Computed values

compound & space group & case & functional & maximum spin magnetic moment on a single atom [μB] \\
\hline
CrIBr2 & #5 & ferromagnetic & DFT-LDA & 3.287 \\